Computed values

## TaCo$_6$Ti$_5$ [Cmmm]
PBEsol results
longest center-to-vertex distance in the Ti coordination polyhedron: 2.587 Å